Calculated properties

## In7AlAs8 in F-43m, As on Al's site
r²SCAN+rVV10 with HSE06 band edges results
remark: further charges may be stable
ZPL position for hole capture by a center of charge 0: 0.39 eV
structural relaxation energy after a defect of charge 0 captures a hole: 0.13 eV
avg. phonon energy (h⁺ capture at q = 0): 19 meV
HR factor S, lower limit (h⁺ capture, charge state 0): 6.6
classical barrier for nonradiative hole capture in charge state 0: 0.14 eV
luminescence band maximum for radiative capture of a hole by the defect with charge 0: 0.27 eV

## alpha-Al2O3, point defect Nb_Al
DFT-HSE06 results
ZPL position for hole capture by a center of charge 0: 4.55 eV
structural relaxation energy after a defect of charge 0 captures a hole: 1.12 eV
avg. phonon energy (h⁺ capture at q = 0): 93 meV
HR factor S, lower limit (h⁺ capture, charge state 0): 12.0
classical barrier for nonradiative hole capture in charge state 0: 2.63 eV
luminescence band maximum for radiative capture of a hole by the defect with charge 0: 3.43 eV

## La3Mo4O16F in P-1, S on F's site
r²SCAN with HSE06 band edges results
remark: further charges may be stable
ZPL position for hole capture by a center of charge -1: 2.89 eV
structural relaxation energy after a defect of charge -1 captures a hole: 0.88 eV
avg. phonon energy (h⁺ capture at q = -1): 51 meV
HR factor S, lower limit (h⁺ capture, charge state -1): 17.3
luminescence band maximum for radiative capture of a hole by the defect with charge -1: 2.01 eV

## Cs2CdSn3Se8 in P212121, #19, point defect Cs_Cd
r²SCAN+rVV10 with HSE06 band edges results
zero-phonon line (ZPL) for electron capture at q = 0: 0.99 eV
relaxation energy for electron capture in charge state 0: 0.58 eV
average vibrational quantum for electron capture by a centre of charge 0: 18 meV
S (Huang–Rhys, lower bound) for e⁻ capture at q = 0: 32.2
classical ΔEb for nonradiative electron capture at charge 0: 0.07 eV

## BaHf(BO3)2 in R-3c, #167, point defect F_O
r²SCAN with HSE06 band edges results
remark: further charges may be stable
ZPL position for hole capture by a center of charge -1: 4.37 eV
structural relaxation energy after a defect of charge -1 captures a hole: 1.87 eV
avg. phonon energy (h⁺ capture at q = -1): 79 meV
classical barrier for nonradiative hole capture in charge state -1: 0.83 eV
luminescence band maximum for radiative capture of a hole by the defect with charge -1: 2.50 eV
FWHM at 300 K of the luminescence from hole capture by a centre of charge -1: 0.95 eV

## MgZnSe2 in P-4m2, #115, point defect Zn_Se
DD-RSH-CAM results
remark: further charges may be stable
ZPL position for hole capture by a center of charge +1: 2.20 eV
structural relaxation energy after a defect of charge +1 captures a hole: 0.78 eV
luminescence band maximum for radiative capture of a hole by the defect with charge +1: 1.42 eV
FWHM at 300 K of the luminescence from hole capture by a centre of charge +1: 0.49 eV

## ScAlN2 in Pmc21, #26, point defect V_Al
r²SCAN with HSE06 band edges results
zero-phonon line (ZPL) for electron capture at q = -2: 2.25 eV
relaxation energy for electron capture in charge state -2: 0.77 eV
average vibrational quantum for electron capture by a centre of charge -2: 63 meV
S (Huang–Rhys, lower bound) for e⁻ capture at q = -2: 12.1
classical ΔEb for nonradiative electron capture at charge -2: 0.71 eV
luminescence peak if a centre of charge -2 captures an electron radiatively: 1.48 eV

## R-Nb2O5 in C2/m, C on O's site, site 2a at 0 0 0
r²SCAN with HSE06 band edges results
ZPL position for hole capture by a center of charge 0: 2.51 eV
structural relaxation energy after a defect of charge 0 captures a hole: 0.72 eV
avg. phonon energy (h⁺ capture at q = 0): 84 meV
HR factor S, lower limit (h⁺ capture, charge state 0): 8.6
classical barrier for nonradiative hole capture in charge state 0: 1.11 eV
luminescence band maximum for radiative capture of a hole by the defect with charge 0: 1.79 eV

## CdZnO2 in Pna21, N on O's site, site 4a at 0.1 0.14 0.41
r²SCAN with HSE06 band edges results
ZPL position for hole capture by a center of charge -1: 1.40 eV
structural relaxation energy after a defect of charge -1 captures a hole: 0.34 eV
avg. phonon energy (h⁺ capture at q = -1): 37 meV
HR factor S, lower limit (h⁺ capture, charge state -1): 9.3
classical barrier for nonradiative hole capture in charge state -1: 0.81 eV
luminescence band maximum for radiative capture of a hole by the defect with charge -1: 1.05 eV

## BaTiO3 in Amm2, #38, point defect Ti_i
r²SCAN with HSE06 band edges results
remark: further charges may be stable; By its imaginary polar vibration the perfect crystal would distort at 0 K, and these numbers are for the undistorted form
ZPL position for hole capture by a center of charge +3: 2.37 eV
structural relaxation energy after a defect of charge +3 captures a hole: 0.69 eV
luminescence band maximum for radiative capture of a hole by the defect with charge +3: 1.67 eV
FWHM at 300 K of the luminescence from hole capture by a centre of charge +3: 0.56 eV

## GaAl7O12 in R-3, #148, point defect Mg_Ga
r²SCAN with HSE06 band edges results
remark: further charges may be stable
zero-phonon line (ZPL) for electron capture at q = 0: 5.88 eV
relaxation energy for electron capture in charge state 0: 1.37 eV
average vibrational quantum for electron capture by a centre of charge 0: 75 meV
S (Huang–Rhys, lower bound) for e⁻ capture at q = 0: 18.2
classical ΔEb for nonradiative electron capture at charge 0: 3.71 eV
luminescence peak if a centre of charge 0 captures an electron radiatively: 4.51 eV

## Ca2BiF in P21/c, #14, point defect V_Ca, crystallographic site 4e, x/a = 0.04, y/b = 0.24, z/c = 0.38
r²SCAN+rVV10 with HSE06 band edges results
remark: further charges may be stable
zero-phonon line (ZPL) for electron capture at q = -1: 1.23 eV
relaxation energy for electron capture in charge state -1: 0.47 eV
average vibrational quantum for electron capture by a centre of charge -1: 23 meV
S (Huang–Rhys, lower bound) for e⁻ capture at q = -1: 20.5
classical ΔEb for nonradiative electron capture at charge -1: 0.32 eV
luminescence peak if a centre of charge -1 captures an electron radiatively: 0.77 eV